Calculations on OTe3Zn4 in P-43m with PET-OMat-S (machine-learned potential) yield a mixing enthalpy with respect to F-43m ZnTe and F-43m ZnO of 172.3 meV atom⁻¹.